compound & space group & system & functional & remark & result \\
\hline
Nb$_{2}$O$_{5}$ & P2$_{1}$/m, no. 11 & - & r2SCAN+D3(BJ) & - & Γ-point frequency of the computational cell's topmost phonon branch 987.7 cm^-1 \\
tetragonal SnO & - & C hopping between interstitial positions, charge state -2 & RPA+ on r2SCAN's orbitals & In r2SCAN a form with the displaced host atom further from the guest, or the host further rearranged, lies up to 0.8 eV below the lowest compact form; this method missed its lab check & migration barrier in the (0 0 1) plane 1.41 eV \\
brownmillerite-type Ca$_{2}$Fe$_{2}$O$_{5}$ & - & for T = 600 K & r2SCAN+U & - & phonon thermal conductivity 2.2 W/(m K); lattice thermal conductivity without isotope scattering 2.2 W/(m K); lattice thermal conductivity at a grain size of 100 nm 2.0 W/(m K); phononic thermal diffusivity 0.71 mm²/s; C$_{V}$/V 3.13 MJ/(m³ K); mode-heat-capacity-weighted average anharmonic linewidth as a percentage of frequency 7.6 \\
VRh$_{3}$ & Pm$\bar{3}$m, no. 221 & (111) biaxial strain, ε = +1.6% & WC & - & theoretical energy band gap 0.00 eV \\
Cu$_{5}$In & P$\bar{6}$2m, no. 189 & - & r2SCAN & - & Im ε$_{inter}$ at ħω = 0.5 eV 5.4; Im ε$_{inter}$ at ħω = 0.75 eV 25; Im ε$_{inter}$ at ħω = 1 eV 39; Im ε$_{inter}$ at ħω = 1.25 eV 36; Im ε$_{inter}$ at ħω = 1.5 eV 15; Im ε$_{inter}$ at ħω = 2 eV 5.0 \\
ReCO$_{4}$N$_{3}$H$_{6}$ & P$\bar{1}$, no. 2 & - & r2SCAN+rVV10 & - & elastic tensor component C$_{24}$ -1.8 GPa; elastic tensor component C$_{25}$ 2.0 GPa; elastic tensor component C$_{26}$ 5.1 GPa; elastic tensor component C$_{34}$ 9.2 GPa; elastic tensor component C$_{35}$ -0.2 GPa; elastic tensor component C$_{36}$ 3.8 GPa \\
RbLi₂I₃ & Pmn2₁ & - & r2SCAN+rVV10 & - & density 3.48 g/cm³; decomposition energy ΔE$_{d}$ (compound minus competing phases) 47 meV atom⁻¹; E$_{coh}$ 2.85 eV per atom \\
Zn2V3O8 & P63mc & - & Meep, on r2SCAN+U with the gap of HSE06 & - & wire-grid PER at 365 nm 3.5 dB; wire-grid polarizer transmittance at 365 nm 87 % \\